First-principles data

At the r2SCAN+rVV10 level, Au2HfTe3 in C2/m, No. 12 shows a K/G of 2.34, a longitudinal speed of sound of 2.81 km s⁻¹, a transverse acoustic velocity of 1.47 km s⁻¹, a Debye velocity of 1.64 km s⁻¹, a ΘD of 163 K and a minimum lattice thermal conductivity of 0.36 W m⁻¹ K⁻¹.
At the r2SCAN+rVV10 level, Pb15TiO17 in Pmm2, No. 25 shows a K/G of 1.80, a longitudinal speed of sound of 2.72 km s⁻¹, a transverse acoustic velocity of 1.54 km s⁻¹, a Debye velocity of 1.71 km s⁻¹, a ΘD of 192 K and a minimum lattice thermal conductivity of 0.46 W m⁻¹ K⁻¹.
According to r2SCAN, Sc2Ga2Al in Fdd2 (remark: metallic, and in good metals electrons carry most of the heat) has a K/G of 1.61, a longitudinal speed of sound of 5.91 km s⁻¹, a transverse acoustic velocity of 3.45 km s⁻¹, a Debye velocity of 3.82 km s⁻¹, a ΘD of 430 K and a minimum lattice thermal conductivity of 1.0 W m⁻¹ K⁻¹.
According to r2SCAN, Sr2Ca3Au2 in C2/m, No. 12 (remark: metallic, and in good metals electrons carry most of the heat) has a K/G of 2.57, a longitudinal speed of sound of 2.79 km s⁻¹, a transverse acoustic velocity of 1.41 km s⁻¹, a Debye velocity of 1.58 km s⁻¹, a ΘD of 145 K and a minimum lattice thermal conductivity of 0.29 W m⁻¹ K⁻¹.
According to r2SCAN, Hf2BN in Cmcm, No. 63 (remark: metallic, and in good metals electrons carry most of the heat) has a K/G of 1.56, a longitudinal speed of sound of 5.76 km s⁻¹, a transverse acoustic velocity of 3.38 km s⁻¹, a Debye velocity of 3.75 km s⁻¹, a ΘD of 484 K and a minimum lattice thermal conductivity of 1.3 W m⁻¹ K⁻¹.
At the r2SCAN level, Sc2ZrPtO in P4/mmm, No. 123 (remark: metallic, and in good metals electrons carry most of the heat) shows a K/G of 2.19, a longitudinal speed of sound of 5.57 km s⁻¹, a transverse acoustic velocity of 2.97 km s⁻¹, a Debye velocity of 3.31 km s⁻¹, a ΘD of 389 K and a minimum lattice thermal conductivity of 1.0 W m⁻¹ K⁻¹.
According to r2SCAN+rVV10, AgInAl4Te8 in C2, No. 5 has a K/G of 1.85, a longitudinal speed of sound of 3.38 km s⁻¹, a transverse acoustic velocity of 1.90 km s⁻¹, a Debye velocity of 2.11 km s⁻¹, a ΘD of 198 K and a minimum lattice thermal conductivity of 0.40 W m⁻¹ K⁻¹.
According to r2SCAN+rVV10, C8H9NO5S in P-1 has a K/G of 2.40, a longitudinal speed of sound of 3.73 km s⁻¹, a transverse acoustic velocity of 1.93 km s⁻¹, a Debye velocity of 2.16 km s⁻¹, a ΘD of 305 K and a minimum lattice thermal conductivity of 0.95 W m⁻¹ K⁻¹.
According to r2SCAN, Ba6Al5N in R-3c, No. 167 (remark: metallic, and in good metals electrons carry most of the heat) has a K/G of 1.70, a longitudinal speed of sound of 3.56 km s⁻¹, a transverse acoustic velocity of 2.04 km s⁻¹, a Debye velocity of 2.27 km s⁻¹, a ΘD of 209 K and a minimum lattice thermal conductivity of 0.41 W m⁻¹ K⁻¹.
At the r2SCAN level, Ba3Sr8Ca in P-31m, No. 162 (remark: metallic, and in good metals electrons carry most of the heat) shows a K/G of 1.78, a longitudinal speed of sound of 2.65 km s⁻¹, a transverse acoustic velocity of 1.50 km s⁻¹, a Debye velocity of 1.67 km s⁻¹, a ΘD of 129 K and a minimum lattice thermal conductivity of 0.21 W m⁻¹ K⁻¹.
At the r2SCAN+rVV10 level, LaSbS in P4/nmm (remark: metallic, and in good metals electrons carry most of the heat) shows a K/G of 1.63, a longitudinal speed of sound of 4.66 km s⁻¹, a transverse acoustic velocity of 2.70 km s⁻¹, a Debye velocity of 3.00 km s⁻¹, a ΘD of 300 K and a minimum lattice thermal conductivity of 0.63 W m⁻¹ K⁻¹.
At the r2SCAN level, BaZnF4 in Pnma shows a K/G of 2.18, a longitudinal speed of sound of 4.27 km s⁻¹, a transverse acoustic velocity of 2.28 km s⁻¹, a Debye velocity of 2.54 km s⁻¹, a ΘD of 309 K and a minimum lattice thermal conductivity of 0.82 W m⁻¹ K⁻¹.
At the r2SCAN level, YAu4ZnAl2 in R-3m, No. 166 (remark: metallic, and in good metals electrons carry most of the heat) shows a K/G of 3.29, a longitudinal speed of sound of 3.72 km s⁻¹, a transverse acoustic velocity of 1.73 km s⁻¹, a Debye velocity of 1.95 km s⁻¹, a ΘD of 221 K and a minimum lattice thermal conductivity of 0.58 W m⁻¹ K⁻¹.
According to r2SCAN, In2AlCrSe6 in C2/c, No. 15 has a K/G of 2.22, a longitudinal speed of sound of 4.21 km s⁻¹, a transverse acoustic velocity of 2.23 km s⁻¹, a Debye velocity of 2.50 km s⁻¹, a ΘD of 256 K and a minimum lattice thermal conductivity of 0.57 W m⁻¹ K⁻¹.
According to r2SCAN+U, Ba2MgV2Si4O14 in P1 has a K/G of 1.91, a longitudinal speed of sound of 5.87 km s⁻¹, a transverse acoustic velocity of 3.26 km s⁻¹, a Debye velocity of 3.63 km s⁻¹, a ΘD of 455 K and a minimum lattice thermal conductivity of 1.2 W m⁻¹ K⁻¹.
At the r2SCAN+U level, BaAg2MnV2O8 in P-3, No. 147 shows a K/G of 2.92, a longitudinal speed of sound of 4.86 km s⁻¹, a transverse acoustic velocity of 2.36 km s⁻¹, a Debye velocity of 2.65 km s⁻¹, a ΘD of 328 K and a minimum lattice thermal conductivity of 0.92 W m⁻¹ K⁻¹.
At the r2SCAN level, TaNbFe2B2 in Amm2 (remark: metallic, and in good metals electrons carry most of the heat) shows a K/G of 1.58, a longitudinal speed of sound of 6.62 km s⁻¹, a transverse acoustic velocity of 3.87 km s⁻¹, a Debye velocity of 4.29 km s⁻¹, a ΘD of 566 K and a minimum lattice thermal conductivity of 1.6 W m⁻¹ K⁻¹.
At the r2SCAN level, Sr4Cu3Ga in Pmm2, No. 25 (remark: metallic, and in good metals electrons carry most of the heat) shows a K/G of 2.43, a longitudinal speed of sound of 3.20 km s⁻¹, a transverse acoustic velocity of 1.65 km s⁻¹, a Debye velocity of 1.85 km s⁻¹, a ΘD of 179 K and a minimum lattice thermal conductivity of 0.38 W m⁻¹ K⁻¹.
According to r2SCAN, HfMo3Mn8 in P3m1, No. 156 (remark: metallic, and in good metals electrons carry most of the heat) has a K/G of 1.20, a longitudinal speed of sound of 5.35 km s⁻¹, a transverse acoustic velocity of 3.36 km s⁻¹, a Debye velocity of 3.70 km s⁻¹, a ΘD of 455 K and a minimum lattice thermal conductivity of 1.1 W m⁻¹ K⁻¹.
According to r2SCAN, TlCu2Se2 in I4/mmm, No. 139 (remark: metallic, and in good metals electrons carry most of the heat) has a K/G of 2.43, a longitudinal speed of sound of 2.94 km s⁻¹, a transverse acoustic velocity of 1.52 km s⁻¹, a Debye velocity of 1.70 km s⁻¹, a ΘD of 182 K and a minimum lattice thermal conductivity of 0.43 W m⁻¹ K⁻¹.
At the r2SCAN+rVV10 level, C28H24CoN18 in P-1 shows a K/G of 2.98, a longitudinal speed of sound of 3.93 km s⁻¹, a transverse acoustic velocity of 1.89 km s⁻¹, a Debye velocity of 2.13 km s⁻¹, a ΘD of 295 K and a minimum lattice thermal conductivity of 0.93 W m⁻¹ K⁻¹.
At the r2SCAN level, Er5(BO3)2F9 in C2/c shows a K/G of 2.17, a longitudinal speed of sound of 5.37 km s⁻¹, a transverse acoustic velocity of 2.87 km s⁻¹, a Debye velocity of 3.20 km s⁻¹, a ΘD of 428 K and a minimum lattice thermal conductivity of 1.2 W m⁻¹ K⁻¹.
At the r2SCAN level, Ni7Pt4 in P-1 (remark: metallic, and in good metals electrons carry most of the heat) shows a K/G of 2.43, a longitudinal speed of sound of 4.80 km s⁻¹, a transverse acoustic velocity of 2.47 km s⁻¹, a Debye velocity of 2.77 km s⁻¹, a ΘD of 355 K and a minimum lattice thermal conductivity of 1.0 W m⁻¹ K⁻¹.
At the r2SCAN+rVV10 level, Ba8Au3Zn in R-3m, No. 166 (remark: metallic, and in good metals electrons carry most of the heat) shows a K/G of 2.23, a longitudinal speed of sound of 1.92 km s⁻¹, a transverse acoustic velocity of 1.02 km s⁻¹, a Debye velocity of 1.14 km s⁻¹, a ΘD of 93 K and a minimum lattice thermal conductivity of 0.17 W m⁻¹ K⁻¹.